Simulation summary

Task: estimate the r2SCAN+rVV10 result for the ScAl3 (111) (Pm-3m)/RbH (100) (Fm-3m) interface.
Answer: minimum atom–atom distance between film and substrate 1.75 angstrom and interface dipole barrier 3.38 eV

Q: What does r2SCAN+rVV10 give for the TaC (100) (Fm-3m)/NaBr (100) (Fm-3m) interface?
A: The minimum atom–atom distance between film and substrate is 3.03 angstrom and the interface dipole barrier is 0.383 eV.

Task: estimate the r2SCAN+rVV10 result for the CoAl (110) (Pm-3m)/CuGaS2 (101) (I-42d) interface.
Answer: minimum atom–atom distance between film and substrate 2.20 angstrom and interface dipole barrier -0.05 eV

Task: estimate the r2SCAN+rVV10 result for the ZrN (100) (Fm-3m)/HfSiO4 (110) (I4_1/amd) interface.
Answer: minimum atom–atom distance between film and substrate 2.21 angstrom and interface dipole barrier -1.87 eV

Q: What does r2SCAN+rVV10 give for the Mo2B (001) (I4/mcm)/BeS (100) (F-43m) interface?
A: The minimum atom–atom distance between film and substrate is 2.34 angstrom and the interface dipole barrier is -1.10 eV.

Task: estimate the r2SCAN+rVV10 result for the Ga (111) (Cmce)/LiH (100) (Fm-3m) interface.
Answer: minimum atom–atom distance between film and substrate 1.73 angstrom and interface dipole barrier 1.64 eV

Task: estimate the r2SCAN+rVV10 result for P6/mmm YGa2(11-20) on C2/m Gd3BiO3(20-1).
Answer: minimum atom–atom distance between film and substrate 2.62 angstrom and interface dipole barrier -0.07 eV

Q: What does r2SCAN+rVV10 give for the SiC (100) (F-43m)/KGa3 (112) (I-4m2) interface?
A: The minimum atom–atom distance between film and substrate is 1.91 angstrom.

Task: estimate the r2SCAN+rVV10 result for P63/mmc Ti(0001) on Fm-3m RbCl(100).
Answer: minimum atom–atom distance between film and substrate 2.63 angstrom and interface dipole barrier 3.65 eV

Task: estimate the r2SCAN+rVV10 result for the Ir (111) (Fm-3m)/MoS2 (0001) (R3m) interface.
Answer: minimum atom–atom distance between film and substrate 2.35 angstrom and interface dipole barrier 0.648 eV

Task: estimate the r2SCAN+rVV10 result for the PdSb2 (111) (Pa-3)/TiSi2 (001) (Fddd) interface.
Answer: minimum atom–atom distance between film and substrate 2.32 angstrom

Task: estimate the r2SCAN+rVV10 result for the YSi (001) (Cmcm)/SrSnO3 (001) (Pnma) interface.
Answer: minimum atom–atom distance between film and substrate 1.71 angstrom and interface dipole barrier -0.500 eV